Calculated properties

1. BaCa₄Au₄ (#86): r²SCAN DOS(EF) (with SOC) 0.69 per eV per atom
2. NdIr2 (Fd-3m): r²SCAN DOS(EF) (with SOC) 0.54 per eV per atom
3. Hf2ZrAu (P4/mmm): r²SCAN DOS(EF) (with SOC) 0.72 per eV per atom
4. RbNiPaTe₃ (#11): r2SCAN+rVV10 DOS(EF) (with SOC) 0.49 per eV per atom
5. YAl4Sn (F-43m): r²SCAN DOS(EF) (with SOC) 0.56 per eV per atom
6. ScHfPd₂Al₄ (#38): r²SCAN DOS(EF) (with SOC) 0.22 per eV per atom
7. EuHg (#221): r²SCAN DOS(EF) (with SOC) 0.82 per eV per atom
8. Pd₅Ga₂Sn (#140): r²SCAN DOS(EF) (with SOC) 0.34 per eV per atom
9. Y2MnIr3 (R-3m): r²SCAN DOS(EF) (with SOC) 0.55 per eV per atom, cohesive energy with SOC 5.92 eV/atom
10. La₃NiSn (#194): r²SCAN DOS(EF) (with SOC) 1.21 per eV per atom
11. SnNbSe₂ (#194): r²SCAN DOS(EF) (with SOC) 0.30 per eV per atom
12. PdAgAu₂ (#123): r²SCAN DOS(EF) (with SOC) 0.30 per eV per atom